| Compound | Symmetry | Theory | Remark | Result |
|---|---|---|---|---|
| Ba3PuNb2O9 | P-3m1 | r2SCAN | - | cell volume (15 atoms) 226.6 Å³ |
| monoclinic V2MnCuTe7 | No. 5 | PET-OMat-S (machine-learned potential) | doubtful: it relaxed to a cell whose proportions differ from the given one's by over 8% | conventional cell volume 655.9 Å³; number of atoms in the cell 22; volume per atom 29.81 Å³ |
| tetragonal CuFe2Zr3 | No. 123 | PBEsol | - | unit cell volume 94.75 Å³; number of atoms in the cell 6 |
| orthorhombic IrWO4 | No. 65 | PET-OMat-S (machine-learned potential) | doubtful: it relaxed to a cell whose proportions differ from the given one's by over 8% | conventional cell volume (Z = 2) 138.4 Å³; volume per atom 11.53 Å³ |
| cubic AgLi2Sb | No. 216 | r2SCAN | - | conventional cell volume 289.5 Å³; number of formula units Z 4 |
| triclinic Zn6Se2Te3S | No. 1 | SevenNet-0+D3(BJ) (machine-learned potential) | - | unit cell volume (12 atoms) 297.7 Å³; volume per atom 24.81 Å³ |
| monoclinic Zr3InN5 | No. 12 | r2SCAN | - | volume of the unit cell (Z = 4) 484.6 Å³ |
| tetragonal Ag4CoSc5 | No. 123 | r2SCAN+rVV10 | - | unit cell volume 188.1 Å³; number of formula units Z 1 |
| orthorhombic NbTiGe4 | No. 22 | PBE | - | unit cell volume (24 atoms) 391.1 Å³; volume per atom 16.30 Å³ |
| tetragonal Zn12Mg3CaTe16 | No. 119 | HSEsol | - | volume of the unit cell (Z = 2) 1901 Å³; volume per atom 29.71 Å³ |
| A15 Nb3Ge | Pm-3n | BEEF-vdW | - | conventional cell volume 137.9 Å³; number of atoms in the cell 8 |
| In4GaP4Sb | Imm2 | LDA | - | volume of the conventional unit cell 505.5 Å³; number of formula units Z 2 |